## K4U3Se9 in P321
r2SCAN+rVV10 results
formation energy: -1.47 eV/atom

## N3H12NaLiAl7SnF30 in #1
HSE06 results
formation energy: -2.66 eV/atom

## Pb5Ge2S5Se2 in #160
MACE-MPA-0 (machine-learned potential) results
formation energy: -0.44 eV/atom

## Rh2CoAl3 in P4/mmm
MACE-MPA-0 (machine-learned potential) results
formation energy: -0.93 eV/atom

## GeSiS3 in #1
r²SCAN results
formation energy: -0.54 eV/atom

## In5RhTe3O18 in C2
r2SCAN+rVV10 results
formation energy: -1.55 eV/atom

## Ga4PdCa in #63
r²SCAN results
formation energy: -0.52 eV/atom

## PdCo14 in #136
r²SCAN results
formation energy: 0.11 eV/atom